[DFT (PBEsol)] Al2In2PAs3 [C2/m]: minimum first-shell distance around As = 2.636 angstrom, longest center-to-vertex distance in the As coordination polyhedron = 2.852 angstrom